DFT results

Q: What does r2SCAN give for SmMnSbO [P4/nmm]?
A: The Curie Weiss temperature without 4f moments is -2380 K.